DFT results

- NaNb(AsO4)2 in C2/m, monoclinic: r²SCAN+rVV10 volume of the unit cell 319.7 Å³, number of formula units Z 2
- Cs2NbVS5 in Cm: r²SCAN volume of the unit cell 554.6 Å³, number of formula units Z 2
- Ti2PtCuAl2 in P-6m2, hexagonal: r²SCAN volume of the unit cell (Z = 1) 89.67 Å³, volume per atom 14.95 Å³
- AgBrCl in P21/m, monoclinic: HSE06+D3(BJ) cell volume V 149.8 Å³, number of atoms in the cell 6
- Pb5Hf3Ti2O15 in R3m, rhombohedral: r²SCAN unit cell volume (hexagonal axes) 1013 Å³, number of formula units Z 3
- HfNAt in Pmmn: r²SCAN+rVV10 volume of the unit cell 148.5 Å³, number of formula units Z 2, volume per atom 24.75 Å³
- Ag2InBSe4 in I-4: r²SCAN+D3(BJ) unit cell volume 369.4 Å³, number of atoms in the cell 16
- In2GaN3 in Immm, orthorhombic: r²SCAN cell volume (12 atoms) 139.7 Å³, volume per atom 11.64 Å³
- Mg3Cd2HgSe6 in P3m1, trigonal: HSE unit-cell volume 332.9 Å³, number of formula units Z 1, volume per atom 27.74 Å³
- Ni2P in P-62m, hexagonal: PET-OMat-S (machine-learned potential) volume of the unit cell (9 atoms) 99.95 Å³
- Zr7P4O8 in P-1, triclinic: GGA-PBE unit-cell volume (Z = 1) 309.1 Å³, volume per atom 16.27 Å³
- Ag2HgSnSe4 in Pmn21, orthorhombic: r²SCAN unit cell volume 450.9 Å³, number of formula units Z 2
- Sn2AsPCl2 in Pm, monoclinic: PET-OMat-S+D3(BJ) (machine-learned potential) cell volume V (6 atoms) 175.0 Å³, volume per atom 29.16 Å³
- rhombohedral CsGeBr3 in R3m: PBE0 unit cell volume (hexagonal axes) 577.4 Å³, number of formula units Z 3
- Sr5LaN4 in C2/m, monoclinic: r²SCAN unit-cell volume 481.4 Å³, number of formula units Z 2, volume per atom 24.07 Å³
- AuScHg2 in Fm-3m: PET-MAD-S 1.6 (machine-learned potential) unit cell volume (Z = 4) 318.6 Å³
- Ce3GeTe2 in C2/m, monoclinic: r²SCAN unit cell volume 774.5 Å³, number of atoms in the cell 24
- orthorhombic CoP: optB88-vdW conventional cell volume (8 atoms) 93.12 Å³
- CaVAsO6 in P312, trigonal: r²SCAN unit-cell volume 105.7 Å³, number of atoms in the cell 9, volume per atom 11.74 Å³
- Li2AgIn in F-43m, cubic: r²SCAN+rVV10 volume of the unit cell (Z = 4) 276.3 Å³
- PtNi3GeSi in P3m1, trigonal: PET-OMat-S (machine-learned potential) volume of the conventional unit cell 74.01 Å³, number of formula units Z 1
- RbSn2Cl5 in I4/mcm, tetragonal: r²SCAN volume of the conventional unit cell 946.6 Å³, number of formula units Z 4
- Zr2ZnN in Cmcm, orthorhombic: HSE cell volume V (Z = 4) 249.9 Å³, volume per atom 15.62 Å³
- YZrP2 in R-3m, rhombohedral: TM cell volume (hexagonal axes, 12 atoms) 239.9 Å³, volume per atom 19.99 Å³